Simulation summary

We ran MACE-MPA-0 (machine-learned potential) on CsCuC2 (#123) and found that its volume of the unit cell (Z = 1) is 112.0 Å³.

We ran hybrid DFT (HSE06) on YPd2Zn3 (#191) and found that its unit cell volume (Z = 1) is 103.6 Å³.

We ran DFT (r2SCAN) on K2ZnO2 (Ibam) and found that its cell volume is 333.8 Å³ and its number of formula units Z is 4.

We ran hybrid DFT (HSE06) on RbNiBr3 (rubidium nickel tribromide) (#194) (remark: not the ground state) and found that its volume of the conventional unit cell (10 atoms) is 304.0 Å³.

When Mg2Pd3Au4 (#12) is calculated with DFT (r2SCAN), the volume of the unit cell is 294.3 Å³ and the number of atoms in the cell is 18.

We ran r2SCAN+D4 on CdC2N2H10Cl4 (P21/c) and found that its volume of the unit cell is 458.3 Å³ and its number of formula units Z is 2.

When YTi3 (#63) is calculated with DFT-PBEsol, the unit cell volume (16 atoms) is 314.1 Å³.

When Cu2Zn3Ga3 (#155) is calculated with PET-OMAD-S (machine-learned potential), the conventional cell volume (hexagonal axes) is 341.7 Å³ and the number of formula units Z is 3.